Crystal & Space group & Case & Method & Remark & Result \\
\hline
ScPtLi2 & P4/mmm & at 10 GPa & PBEsol+SOC & - & density of states within about 0.2 eV of the Fermi level 0.589 states/eV per atom \\
Ta$_2$Au & Fmmm, no. 69 & - & r²SCAN & - & absorption of a small sphere in water (400 to 700 nm) 14 μm²/μm³; absorption of a small sphere in water (700 to 1350 nm) 4.1 μm²/μm³ \\
Sc5Rh2In4 & Pbam & - & r²SCAN & - & states at the Fermi level 0.45 per eV per atom \\
VPd2Pt & P4/mmm & - & HSE06 & - & lowest optical phonon at the zone centre (negative if imaginary) 122.0 cm⁻¹ \\
TaCu3 & P4/mmm & - & r²SCAN & - & energy of formation 0.1 eV per atom \\
Zr$_2$MnCoIr$_2$Al$_2$ & P$\bar{4}$m2, no. 115 & - & r²SCAN & - & absorption of a small sphere in water (400 to 700 nm) 8.4 μm²/μm³; absorption of a small sphere in water (700 to 1350 nm) 5.1 μm²/μm³ \\
BiAlO$_3$ & Pmc2$_1$, no. 26 & - & r²SCAN & - & computed band gap 3.0 eV \\
Y$_3$Co$_3$Ni & Cmcm, no. 63 & - & r²SCAN & - & states at the Fermi level 0.69 per eV per atom \\
La5PSe4 & I4/mmm & - & r2SCAN+rVV10 & metallic, and in good metals electrons carry most of the heat & bulk over shear modulus 1.96; longitudinal sound speed 4.56 km/s; transverse sound speed 2.51 km/s; mean sound speed 2.80 km/s; Debye temperature 274 K; minimum lattice thermal conductivity 0.58 W/(m K) \\
TiSeF8 & P-1 & - & r2SCAN+rVV10 & - & density 3.27 g/cm³; energy above competing phases 7 meV/atom; cohesive energy 4.21 eV/atom \\
CaF$_2$ & Fm$\bar{3}$m, no. 225 & +2.25% shear strain between [110] and [001] & SevenNet-l3i5 (machine-learned potential) & - & energy relative to the unstrained cell 0.624 meV/atom; shear stress 0.636 GPa \\
SrMg$_2$Al$_2$N$_4$ & Cm, no. 8 & - & r²SCAN & - & largest shear thickness coupling k2 3.7 %; largest clamped film e31f 0.76 C/m²; largest harvesting figure 4.3 GPa \\
ordered PdIn$_{0.25}$Ga$_{0.75}$ & R3, no. 146 & - & r²SCAN & - & shear modulus 47.3 GPa; Young's modulus 127 GPa; Poisson ratio 0.35; density 9.98 g/cm³; hydrostatic bulk modulus 137 GPa; universal anisotropy index 0.09 \\
PtRh$_3$Al$_4$ & Im$\bar{3}$m, no. 229 & on the lattice of PtNi3Al4 & HSE06 & - & density of states within about 0.2 eV of the Fermi level 0.355 states/eV per atom; elastic constant C11 226.7 GPa; elastic constant C12 314.6 GPa; elastic constant C44 143.0 GPa \\
Ba$_2$Ta$_2$O$_7$ & Cmcm, no. 63 & - & r²SCAN & - & rms displacement at 298 K (O, a) 0.079 Å; rms displacement at 298 K (O, b) 0.090 Å; rms displacement at 298 K (O, c) 0.088 Å \\
Ba2LaAuO6 & Fm-3m & electrons & HSE06 + spin-orbit coupling & - & highest power factor over relaxation time (300 K) 35 ×10¹⁰ W/(m K² s); highest power factor over relaxation time (600 K) 62 ×10¹⁰ W/(m K² s); highest power factor over relaxation time (900 K) 84 ×10¹⁰ W/(m K² s) \\